r2SCAN+rVV10 with independent particles and HSE06's gap predicts that wurtzite-derived Mg₂SbN₃ (gap: HSE06, wavelength: 589, thickness: 500) has an ε∞ (IPA) of 5.01. r2SCAN+rVV10 predicts that Sn₂As (space group P3̄m1) has an intraband plasma frequency maximised over crystal directions of 9.21 eV. r2SCAN predicts that UPS (space group P4/nmm) has a total density of states (TDOS) at EF of 0.457 per eV per atom. r2SCAN gives perovskite potassium magnesium trifluoride (space group Pm3̄m) a crystal density of 3.19 g/cm^3, an energy relative to the most stable decomposition products of -24 meV/atom and a cohesive energy of 4.61 eV atom⁻¹. In experiments on it, the density is 3.188 g/cm³ (cubic perovskite, 293 K, X-ray density). PBE gives BaMg₂As₂ (space group P3̄m1) (cell parameters taken from BaMg₂Sb₂) a theoretical VBM–CBM gap of 0.82 eV. PW91 predicts that AuAg₂In (space group P3m1) has a DOS within ~0.2 eV of EF of 0.212 states/eV per atom. r2SCAN+rVV10 gives vanadium(III) oxyfluoride (space group Pca2₁) an average volume per atom of 10.6 Å³/atom. LDA predicts that ZrSiC₂ (space group P3m1) has a frequency of the lowest Γ-point optical mode (negative values denote imaginary frequencies) of 171.3 cm^-1. PBEsol predicts that ThU₃B₈ (space group P6/mmm) has an average volume per atom of 11.3 Å³/atom. r2SCAN+U predicts that Na₅Fe₄O₉ (space group P3̄m1) has a crystal density of 4.11 g/cm^3 and a total density of states (TDOS) at EF of 0.12 per eV per atom. PBEsol, Reuss's bound at 300 K predicts that NiGa₅ (space group I4/mcm) has a Reuss lower bound on the bulk modulus at T = 300 K from GGA-PBEsol of 82 GPa. r2SCAN predicts that Sm₃Bi (space group Pm3̄m) has an average volume per atom of 29.9 Å³/atom. PBE predicts that half-Heusler NbCoSb (space group F-43m) has a crystal density of 8.53 g/cm^3, a cohesive energy of 5.11 eV atom⁻¹ and a total density of states (TDOS) at EF of 1.48 per eV per atom. In experiments on it, the density is 8.866 g/cm³ (half-Heusler, polycrystal, from lattice constant, hot pressed at 1100 C, X-ray density). isotropic Eliashberg theory in PBEsol predicts that PtAg (space group P6̄m2) has a superconducting Tc within the isotropic approximation to Eliashberg theory of 0.0 K. r2SCAN+D4 predicts that H₃IO₃·H₂O (space group P2₁) has a theoretical smallest valence-to-conduction band separation at the same k-point of 2.90 eV. PBEsol gives β-sodium azide (remark: without LO-TO splitting) a highest phonon wavenumber at q = 0 (without LO–TO splitting) of 2213 cm^-1.